{"compound": "Ba₂Y₂Sc₆In₄O₃", "space_group": "I4/mmm", "method": "r2SCAN+rVV10, harmonic, at constant volume", "constant-volume heat capacity at 298 K (r2SCAN, harmonic approximation) [J/(mol K)]": 393}
{"compound": "Hf2TiNbN", "space_group": "P4/mmm", "method": "PBEsol+DMFT", "linear specific heat coefficient γ [mJ/(mol K²)]": 8.275}